Calculated properties

Compound; Symmetry; Method; Electronic contribution to the dielectric constant from r2SCAN
wolframite-type MgMoO4; -; DFT-r2SCAN; 4.39
BaCdO2; Pnma; DFT-r2SCAN; 4.65
Ca3BN3; P4/mmm; DFT-r2SCAN; 4.89
O12Sr4TiZr3; P-1; DFT-r2SCAN; 4.54
parsonsite (O10P2Pb2U); -; DFT-r2SCAN; 3.49
Ga2GeO5; P-1; DFT-r2SCAN; 3.68